Calculations on tetragonal InTiCN (No. 123) with AM05 yield a unit cell volume of 45.99 Å³ and a number of formula units Z of 1. With r2SCAN, we obtain for monoclinic lead sulphide (PbS) (No. 11) a volume of the unit cell (Z = 4) of 242.1 Å³. Calculations on monoclinic rhodium diarsenide (RhAs₂) (No. 14) with r2SCAN yield a unit cell volume of 209.6 Å³, a number of formula units Z of 4 and a volume per atom of 17.47 Å³. Calculations on eta2-AlCu with SevenNet-0 (machine-learned potential) yield a unit cell volume (Z = 10) of 280.0 Å³. With r2SCAN-L, we obtain for Hf3Pt2Ag3 (P-62m) a cell volume V of 152.4 Å³ and a number of formula units Z of 1. With r2SCAN+U, we obtain for KCaPuF6 (P-31c) a unit cell volume of 339.1 Å³ and a number of atoms in the cell of 18. With r2SCAN, we obtain for K3BaHf2W2O12 (P-4m2) a cell volume (Z = 1) of 263.2 Å³. Calculations on cubic TiTaRu₂ (No. 225) with PBEsol yield a cell volume V of 237.5 Å³ and a number of atoms in the cell of 16. Calculations on Li2SiO3 (C2/m) with HSE06 yield a unit cell volume of 179.3 Å³ and a number of formula units Z of 4. Calculations on trigonal CsHgInI₆ (No. 149) with PET-MAD-S 1.6 (machine-learned potential) yield a unit-cell volume (Z = 1) of 443.6 Å³ and a volume per atom of 49.29 Å³. With r2SCAN+U, we obtain for trigonal Cs₂NaFeF₆ (No. 164) a volume of the unit cell of 192.1 Å³, a number of formula units Z of 1 and a volume per atom of 19.21 Å³. Calculations on trigonal Lu₃Zn₃Ge₂TaO₁₄ (No. 150) with HSE06 yield a unit cell volume of 285.9 Å³, a number of atoms in the cell of 23 and a volume per atom of 12.43 Å³. Calculations on orthorhombic HfTi₂Rh₂NiAl₃ (No. 38) with r2SCAN+rVV10 yield a cell volume (Z = 2) of 272.0 Å³. With rev-vdW-DF2, we obtain for Pb8S3Se3Te2 (Pm) a cell volume (16 atoms) of 478.8 Å³. Calculations on monoclinic Ir₂Rh₂Cu (No. 8) with HSE06 yield a cell volume (Z = 2) of 133.8 Å³ and a volume per atom of 13.38 Å³. With r2SCAN, we obtain for tetragonal ThAu₂Si₂ (No. 139) a unit cell volume (Z = 2) of 191.5 Å³.